Simulation summary

| Formula | Space group | Theory | Remark | Result |
|---|---|---|---|---|
| Rh3Ge | I4/mcm | DFT (r2SCAN) | - | real relative permittivity (n² − k²) at 633 nm -4.9; imaginary dielectric function ε_2(633 nm) 36 |
| triclinic Fr₂SiO₂(OH)₂ | P1̄, triclinic | DFT (r2SCAN) | - | NN H–O separation 0.98 Å; NN Si–O separation 1.59 Å; NN Fr–O separation 3.05 Å |
| Ca3Fe4V6O24 | P-1 | DFT (r2SCAN) | - | theoretical density 3.48 g cm⁻³; formation energy with respect to competing phases 19 meV atom⁻¹; energy of cohesion 5.77 eV atom⁻¹ |
| rhombohedral LaAgSeTe | R3̄m, rhombohedral | hybrid DFT (HSE06) | - | calculated VBM–CBM gap 2.06 eV |
| Ni3Pt2Cu3 | Pmmm | DFT (r2SCAN) | - | B_0 204 GPa |
| orthorhombic Nb₆Mn₅Fe | Immm, orthorhombic | DFT (r2SCAN) | - | average Bader volume per Nb atom 14.3 Å^3; average Bader volume per Mn atom 14.2 Å^3; average Bader volume per Fe atom 14.1 Å^3 |
| rhombohedral Ba₃Lu₄O₉ | R3, rhombohedral | DFT (r2SCAN) | - | per-atom electron population of the occupied O(2p) states 5.1; DOS-weighted average of E − E_VBM over occupied O 2p states -1.73 eV |
| interface between a-Nb₀.₉Zr₀.₁O₂.₄₅ and 4H-SiC | - | r²SCAN with hybrid band edges | a learned potential made the glass | hole injection barrier 2.399 eV |